{"compound": "Cd₂SeTe", "space_group": "Pmn2₁", "method": "LDA", "volume of the conventional unit cell [Å³]": 243.2, "number of atoms in the cell": 8}
{"compound": "YCd₄", "space_group": "Pmma", "method": "HSE06", "volume of the conventional unit cell [Å³]": 236.3, "number of formula units Z": 2}